Calculated properties

- Rb2KTaNb2O9 [P3m1]: MACE-MPA-0 (machine-learned potential) enthalpy of mixing ΔH_mix from the P3m1 end members Rb₂KNb₃O₉ and Rb₂KTa₃O₉ 1.494 meV atom⁻¹